| formula | symmetry | method | result |
|---|---|---|---|
| Cs3 O6 Rb1 Rh2 | C2/m | r²SCAN+rVV10 shifted to the HSE06 gap | refractive index at 589 nm (at 51° from c) 1.51; refractive index at 589 nm (at 38° from a) 1.99; refractive index at 589 nm (along b) 2.71 |
| Au1 Li2 Np1 O6 | C2/m | r²SCAN shifted to the HSE06 gap | refractive index at 589 nm (nearly perpendicular to the bc plane) 2.19; refractive index at 589 nm (at 7° from c) 2.59; refractive index at 589 nm (along b) 2.63 |